DFT results

When Cs3RbSn4Bi4 [Cm] is calculated with PET-OMat-S (machine-learned potential), the conventional cell volume (24 atoms) is 1074 Å³ and the volume per atom is 44.74 Å³.
When CaAl<sub>2</sub> [R-3m, no. 166] is calculated with r²SCAN, the conventional cell volume (hexagonal axes, 9 atoms) is 223.6 Å³.
We ran GGA-PBEsol on Ba<sub>2</sub>CaLaTe<sub>4</sub> [P2/m, no. 10] and found that its conventional cell volume is 289.9 Å³, its number of atoms in the cell is 8 and its volume per atom is 36.24 Å³.
We ran GGA-PBEsol on Fr<sub>2</sub>KI<sub>3</sub> [P-3m1, no. 164] and found that its conventional cell volume (12 atoms) is 638.0 Å³.
When Sr<sub>7</sub>MgAl<sub>12</sub>O<sub>24</sub>Se<sub>2</sub> [R3m, no. 160] is calculated with r²SCAN, the conventional cell volume (hexagonal axes) is 2350 Å³ and the number of formula units Z is 3.
When Ag<sub>10</sub>SbPS<sub>8</sub> [Cm, no. 8] is calculated with r²SCAN, the conventional cell volume is 832.1 Å³, the number of formula units Z is 2 and the volume per atom is 20.80 Å³.
We ran r²SCAN on Mg<sub>7</sub>In<sub>3</sub> [C2/m, no. 12] and found that its conventional cell volume (20 atoms) is 447.2 Å³.
We ran r2SCAN+rVV10 on Na<sub>2</sub>ZnSiSe<sub>4</sub> [P4/nbm, no. 125] and found that its conventional cell volume is 355.8 Å³ and its number of formula units Z is 2.